Calculations on the potassium lanthanum chloride K3LaCl6 (space group P21/c) with r²SCAN+rVV10 yield an energy above the convex hull of 52 meV/atom, an atomization energy per atom of 3.99 eV atom⁻¹ and a density ρ of 2.46 g cm⁻³. Calculations on the lithium manganese iron oxide LiMnFeO4 (space group Imma) with r²SCAN+U yield a formation energy per atom of -1.9 eV atom⁻¹. With r²SCAN, we obtain for the lanthanum hafnium oxide La2HfO5 (space group Cmc21) a density ρ of 7.81 g cm⁻³, an energy above the lowest-energy combination of other phases of 99 meV/atom and an atomization energy per atom of 7.25 eV atom⁻¹. Calculations on BaZnGa2Al (space group I-4m2) (+1% uniaxial strain along [001]) with r²SCAN+SOC yield an average DOS within approximately ±0.2 eV of the Fermi level of 0.317 states/eV per atom, a strain energy per atom of 0.504 meV/atom and a uniaxial stress σ (positive in tension) of 0.647 GPa. Calculations on Fr2NaPuCl6 (space group Fm-3m) with r²SCAN+U yield a volume of 33 Å3/atom. With rVV10, we obtain for C10H12N2O8S2 (space group P-1) (+1% biaxial strain in the (001) plane) (remark: doubtful) a me* of 6.11 m0. Calculations on AgSn2Sb3 (space group Cc) with r²SCAN+rVV10 yield a D(EF) of 0.054 per eV per atom. With r²SCAN with HSE06 band edges, we obtain for interstitial H in scheelite-type ScVO4 (space group I41/a) (in the growth that favours it most) a defect formation energy E^f for a mid-gap Fermi level of 0.25 eV.